Crystal & Space group & Case & Theory & Relative coherence contribution to the lattice thermal conductivity at 300 K (BTE, HSE06, mass of one element modified) [%] & Four-phonon scattering fraction for heat-carrying phonons at 300 K (BTE, HSE06, one element's mass changed) [%] & Phonon mean free path at 50% cumulative lattice thermal conductivity at 300 K (BTE, HSE06, one element's mass changed) [nm] & Lattice thermal conductivity along the a axis at 300 K from the Boltzmann transport equation using HSE06, with the mass of one element altered [W/(m·K)] & Lattice thermal conductivity along the b axis at 300 K from the Boltzmann transport equation in HSE06 with the atomic mass of one element changed [W/(m·K)] & κ_ph parallel to c at 300 K from the Peierls–Boltzmann equation at the HSE06 level, with one element assigned a different mass [W/(m·K)] \\
\hline
ZnInGaO4 & R3m & temperature: 300, grain: 20, mass of: In, mass: 175.0 & Boltzmann equation in the hybrid HSE06, with In's mass set to 175 & 1.29 & 5.3 & 125.1 & 22.38 & 22.38 & 16.62 \\